Computed values

With r²SCAN + SOC, we obtain for hexagonal SrGaSn (space group P6₃/mmc) (remark: The undoped crystal's own electrons and holes change the coefficient by 10 μV/K or more up to 10²¹ per cm³ at 300 K, up to 10²¹ at 600 K and up to 10²¹ at 900 K, and the second set's often at heavier doping and lower temperature too. Those values, of which some even have their sign reversed, hang on the overlap, and on giving electrons and holes the same relaxation time. r2SCAN can close a real gap. HSE06 gives these bands no gap) a undoped Seebeck coefficient (300 K) of -10 μV/K, a undoped Seebeck coefficient (600 K) of -24 μV/K and a undoped Seebeck coefficient (900 K) of -35 μV/K. With r²SCAN + SOC, we obtain for tetragonal Cs₂In₃ (space group I4/mmm) (remark: The undoped crystal's own electrons and holes change the coefficient by 10 μV/K or more up to 10²⁰ per cm³ at 300 K, up to 10²⁰ at 600 K and up to 10²⁰ at 900 K, and the second set's often at heavier doping and lower temperature too. Those values, of which some even have their sign reversed, hang on the overlap, and on giving electrons and holes the same relaxation time. r2SCAN can close a real gap. HSE06 gives these bands a gap of 0.16 eV) a undoped Seebeck coefficient (300 K) of -84 μV/K, a undoped Seebeck coefficient (600 K) of -77 μV/K and a undoped Seebeck coefficient (900 K) of -75 μV/K. With r²SCAN + SOC, we obtain for tetragonal LaTeCl (space group P4/nmm) (remark: The undoped crystal's own electrons and holes change the coefficient by 10 μV/K or more up to 10¹⁹ per cm³ at 900 K, and the second set's often at heavier doping and lower temperature too. Those values hang on the gap, and on giving electrons and holes the same relaxation time. r2SCAN usually makes a gap too narrow. HSE06 gives these bands a gap of 0.89 eV) a undoped Seebeck coefficient (a, 600 K) of -227 μV/K, a undoped Seebeck coefficient (a, 900 K) of -157 μV/K, a undoped Seebeck coefficient (c, 600 K) of 43 μV/K and a undoped Seebeck coefficient (c, 900 K) of -16 μV/K. Calculations on tetragonal SrMgBiF (space group P4/nmm) with r²SCAN + SOC (remark: The undoped crystal's own electrons and holes change the coefficient by 10 μV/K or more up to 10¹⁸ per cm³ at 900 K, and the second set's often at heavier doping and lower temperature too. Those values hang on the gap, and on giving electrons and holes the same relaxation time. r2SCAN usually makes a gap too narrow. HSE06 gives these bands a gap of 0.78 eV) yield a undoped Seebeck coefficient (600 K) of -107 μV/K and a undoped Seebeck coefficient (900 K) of -77 μV/K. With r²SCAN + SOC, we obtain for rhombohedral Sb₂TeS₂ (space group R3m) (remark: The undoped crystal's own electrons and holes change the coefficient by 10 μV/K or more up to 10¹⁸ per cm³ at 600 K and up to 10¹⁹ at 900 K, and the second set's often at heavier doping and lower temperature too. Those values hang on the gap, and on giving electrons and holes the same relaxation time. r2SCAN usually makes a gap too narrow. HSE06 gives these bands a gap of 0.70 eV) a undoped Seebeck coefficient (c, 300 K) of 503 μV/K, a undoped Seebeck coefficient (c, 600 K) of 364 μV/K and a undoped Seebeck coefficient (c, 900 K) of 313 μV/K. Calculations on monoclinic arsenic(III) selenide with r²SCAN + SOC yield a undoped Seebeck coefficient (900 K) of -3 μV/K. With r²SCAN + SOC, we obtain for trigonal Zn₃In₂S₆ (space group P3m1) (remark: The undoped crystal's own electrons and holes change the coefficient by 10 μV/K or more up to 10¹⁹ per cm³ at 600 K and up to 10¹⁹ at 900 K, and the second set's often at heavier doping and lower temperature too. Those values, of which some even have their sign reversed, hang on the gap, and on giving electrons and holes the same relaxation time. r2SCAN usually makes a gap too narrow. HSE06 gives these bands a gap of 0.74 eV) a undoped Seebeck coefficient (300 K) of -357 μV/K, a undoped Seebeck coefficient (600 K) of -165 μV/K and a undoped Seebeck coefficient (900 K) of -100 μV/K. Calculations on orthorhombic BaCaZnSb₂ (space group Cmc2₁) with r²SCAN + SOC (remark: The undoped crystal's own electrons and holes change the coefficient by 10 μV/K or more up to 10¹⁸ per cm³ at 300 K, up to 10¹⁹ at 600 K and up to 10¹⁹ at 900 K, and the second set's often at heavier doping and lower temperature too. Those values, of which some even have their sign reversed, hang on the gap, and on giving electrons and holes the same relaxation time. r2SCAN usually makes a gap too narrow. HSE06 gives these bands a gap of 0.36 eV) yield a undoped Seebeck coefficient (c, 300 K) of 280 μV/K, a undoped Seebeck coefficient (c, 600 K) of 176 μV/K and a undoped Seebeck coefficient (c, 900 K) of 149 μV/K. Calculations on Ag2HgGeTeS3 (space group Cm) with HSE06 + SOC yield a undoped Seebeck coefficient (best conducting, 600 K) of -164 μV/K, a undoped Seebeck coefficient (best conducting, 900 K) of -92 μV/K, a undoped Seebeck coefficient (second, 600 K) of -561 μV/K, a undoped Seebeck coefficient (second, 900 K) of -395 μV/K, a undoped Seebeck coefficient (third, 600 K) of -634 μV/K and a undoped Seebeck coefficient (third, 900 K) of -434 μV/K. Calculations on tetragonal AgCd₂AlSe₄ (space group I-42m) with r²SCAN + SOC yield a undoped Seebeck coefficient (900 K) of -592 μV/K. Calculations on orthorhombic BaCu₃InS₄ (space group Ama2) with r²SCAN + SOC (remark: The undoped crystal's own electrons and holes change the coefficient by 10 μV/K or more up to 10¹⁸ per cm³ at 900 K, and the second set's often at heavier doping and lower temperature too. Those values hang on the gap, and on giving electrons and holes the same relaxation time. r2SCAN usually makes a gap too narrow. HSE06 gives these bands a gap of 2.03 eV) yield a undoped Seebeck coefficient (600 K) of -607 μV/K and a undoped Seebeck coefficient (900 K) of -433 μV/K. Calculations on monoclinic AuAsO₃ (space group C2/m) with r²SCAN + SOC (remark: The undoped crystal's own electrons and holes change the coefficient by 10 μV/K or more up to 10²⁰ per cm³ at 300 K, up to 10²⁰ at 600 K and up to 10²¹ at 900 K, and the second set's often at heavier doping and lower temperature too. Those values, of which some even have their sign reversed, hang on the overlap, and on giving electrons and holes the same relaxation time. r2SCAN can close a real gap. HSE06 gives these bands a gap of 0.30 eV) yield a undoped Seebeck coefficient (best conducting, 300 K) of -6 μV/K, a undoped Seebeck coefficient (best conducting, 600 K) of -16 μV/K, a undoped Seebeck coefficient (best conducting, 900 K) of -37 μV/K, a undoped Seebeck coefficient (second, 300 K) of 20 μV/K, a undoped Seebeck coefficient (second, 600 K) of 11 μV/K and a undoped Seebeck coefficient (second, 900 K) of 6 μV/K.